We ran DFT-r2SCAN on MoWSe6 in P4mm and found that its unit cell volume is 278.7 Å³ and its number of atoms in the cell is 8.